With r2SCAN, we obtain for Au4Si (I-42m, No. 121) an E_hull of 0.0 meV/atom, a cohesive energy (E_coh) of 3.69 eV atom⁻¹, a N(EF) of 0.10 per eV per atom, a band-structure Sommerfeld coefficient γ_band of 1.15 mJ/(mol K²), a crystal density of 15.03 g/cm^3 and a formation energy per atom including spin-orbit coupling of -0.024 eV atom⁻¹. With r2SCAN, we obtain for BaAuIn2Ge (I4mm, No. 107) an E_hull of 0.0 meV/atom, a cohesive energy (E_coh) of 3.43 eV atom⁻¹, a N(EF) of 0.28 per eV per atom, a band-structure Sommerfeld coefficient γ_band of 3.25 mJ/(mol K²), a crystal density of 8.14 g/cm^3 and a formation energy per atom including spin-orbit coupling of -0.612 eV atom⁻¹. Calculations on alpha-quartz germania (GeO2) with PET-OMAD-S (machine-learned potential) yield a third-law entropy at 298.15 K of 59.55 J/(mol K). Measurements on it find a standard entropy of 55.27 J/(mol K) (trigonal, C8 type, 298 K). Calculations on Zr4Co7Si6 (Im-3m, No. 229) with r2SCAN yield an E_hull of 22 meV/atom, a cohesive energy (E_coh) of 5.64 eV atom⁻¹, a N(EF) of 0.35 per eV per atom, a band-structure Sommerfeld coefficient γ_band of 13.9 mJ/(mol K²) and a crystal density of 6.89 g/cm^3. With r2SCAN, we obtain for NdMg2Ag (Fm-3m) an E_hull of 123 meV/atom, a N(EF) of 0.38 per eV per atom, a band-structure Sommerfeld coefficient γ_band of 3.64 mJ/(mol K²) and a crystal density of 5.50 g/cm^3. With r2SCAN, we obtain for CdHg3Te4 (I-42m) a wavenumber of the lowest-lying optical phonon at the Brillouin zone centre (negative if imaginary) of 18.37 1/cm, a directionally averaged linear coefficient of thermal expansion (CTE) at room temperature of 5.891 ppm/K, a Grüneisen γ(300 K) of 0.617, a CP(T = 300 K) of 196.56 J/(mol K) and a third-law entropy at 298.15 K of 422.80 J/(mol K). With r2SCAN, we obtain for L21 Ni2ZnGe a lattice vibrational entropy at 50 K of 15.6 J/(mol K), a lattice vibrational entropy at 100 K of 49.6 J/(mol K), a lattice vibrational entropy at 200 K of 104.4 J/(mol K), a lattice vibrational entropy at 298 K of 141.2 J/(mol K), a lattice vibrational entropy at 600 K of 209.2 J/(mol K) and a lattice vibrational entropy at 1000 K of 259.6 J/(mol K). Calculations on La2AuSb (Cmcm) with r2SCAN+rVV10 yield an E_hull of 97 meV/atom, a cohesive energy (E_coh) of 4.86 eV atom⁻¹, a N(EF) of 0.64 per eV per atom, a band-structure Sommerfeld coefficient γ_band of 6.00 mJ/(mol K²), a crystal density of 7.94 g/cm^3 and a formation energy per atom including spin-orbit coupling of -1.110 eV atom⁻¹. Calculations on Pt2AuZn (R-3m, No. 166) with r2SCAN yield an E_hull of 61 meV/atom, a cohesive energy (E_coh) of 4.34 eV atom⁻¹, a N(EF) of 0.43 per eV per atom, a band-structure Sommerfeld coefficient γ_band of 4.04 mJ/(mol K²), a crystal density of 17.58 g/cm^3 and a formation energy per atom including spin-orbit coupling of -0.257 eV atom⁻¹. With PBEsol, we obtain for B27 titanium monosilicide (TiSi) a wavenumber of the lowest-lying optical phonon at the Brillouin zone centre (negative if imaginary) of 170.7 1/cm, a directionally averaged linear coefficient of thermal expansion (CTE) at room temperature of 7.658 ppm/K, a Grüneisen γ(300 K) of 1.473, a CP(T = 300 K) of 42.70 J/(mol K) and a third-law entropy at 298.15 K of 39.76 J/(mol K). As measured, it has a linear thermal expansion coefficient of 8.8 10⁻⁶/K (293 to 643 K), a heat capacity of 45.4 J/(mol K) (298 K) and a standard entropy of 49 J/(mol K) (orthorhombic, 298 K). With r2SCAN, we obtain for Mn5Co3 (Cmmm, No. 65) an E_hull of 53 meV/atom, a cohesive energy (E_coh) of 3.95 eV atom⁻¹, a N(EF) of 0.25 per eV per atom, a band-structure Sommerfeld coefficient γ_band of 4.72 mJ/(mol K²) and a crystal density of 7.66 g/cm^3. Calculations on Tb4IrIn (F-43m, No. 216) with r2SCAN (remark: 4f levels left out) yield an E_hull of 0.0 meV/atom, a N(EF) of 0.61 per eV per atom, a band-structure Sommerfeld coefficient γ_band of 8.64 mJ/(mol K²), a crystal density of 9.82 g/cm^3 and a formation energy per atom including spin-orbit coupling of -0.688 eV atom⁻¹.